| crystal | space group | method | result |
|---|---|---|---|
| LuTeI | P3m1 | r2SCAN+rVV10 | nearest-neighbour bond length d(Lu–Te) 2.92 Å; nearest-neighbour bond length d(Lu–I) 3.12 Å |
| KMgHgCl₅ | C2/c | r2SCAN+rVV10 | nearest-neighbour bond length d(Mg–Cl) 2.45 Å; nearest-neighbour bond length d(Hg–Cl) 2.50 Å; nearest-neighbour bond length d(K–Cl) 3.09 Å |